Simulation summary

compound  space group  theory  avg. mh* at the G0W0 level [m0]
LaAsO₃  P2₁/m, monoclinic  G₀W₀@r2SCAN, with spin-orbit coupling where it matters, averaged at 300 K, over all directions  1.31